Computed values

Crystal; Symmetry; Theory; Result
ZnNiFe4O8; R3m; r2SCAN+U; unit cell volume (hexagonal axes, Z = 3) 445.2 Å³
IrNi; R3̄m, #166; DFT (LDA); "unit cell volume (hexagonal axes) 73.53 Å³; number of formula units Z 3"